Calculated properties

platinum vanadium selenide (Pt2VSe3) in P21/m / r²SCAN+rVV10 / total spin moment 0.00 μB per formula unit
scandium gallium bromide (Sc3GaBr3) in Pm-3m / r²SCAN+rVV10 / total spin moment 0.00 μB per formula unit
Al-Co-Ni compound Al2Co5Ni in I4/mmm / DFT-PBEsol (remark: another spin order may be lower) / total spin moment 6.55 μB per formula unit
strontium magnesium oxide (SrMg2O3) in P-3m1 / DFT (r2SCAN) / total spin moment 0.00 μB per formula unit
sodium gallium phosphide (Na3GaP2) in Ibam / DFT (r2SCAN) / total spin moment 0.00 μB per formula unit
Zr-Zn-Ga compound ZrZnGa2 in P42/mmc / DFT (r2SCAN) / total spin moment 0.00 μB per formula unit
NaCa2Cu3Sb3 in P-6m2 / DFT (r2SCAN) / total spin moment 0.00 μB per formula unit
Rh-Ni compound Rh3Ni7 in C2/m / DFT-PBEsol (remark: doubtful) / total spin moment 6.04 μB per formula unit